DFT results

Within DFT-PBEsol, trigonal Pb2GeGa5 [No. 156] is found to have a cell volume V of 199.0 Å³, a number of formula units Z of 1 and a volume per atom of 24.87 Å³.
Within r2SCAN+rVV10, monoclinic CH4N5Cl [No. 9] is found to have a unit cell volume (44 atoms) of 500.3 Å³.
monoclinic Ag2SnTe3 [No. 12] was studied in r2SCAN+rVV10, where its unit cell volume (Z = 4) equals 628.3 Å³ and its volume per atom equals 26.18 Å³.
Within DFT-PBEsol, tetragonal Cu2ScAlS4 [No. 121] is found to have a unit cell volume of 305.5 Å³ and a number of formula units Z of 2.
Within r2SCAN+rVV10, orthorhombic CsKTlSb [No. 38] is found to have a cell volume V of 351.2 Å³ and a number of atoms in the cell of 8.
Within DFT-PBEsol, trigonal GaAlAs2 [No. 156] is found to have a cell volume of 91.07 Å³ and a number of formula units Z of 1.
Within DFT-r2SCAN, tetragonal Sr2CaWO6 is found to have a unit-cell volume (20 atoms) of 276.6 Å³.
Within DFT-r2SCAN, CoTi2S4 [C2/m] is found to have a cell volume V of 228.3 Å³ and a number of atoms in the cell of 14.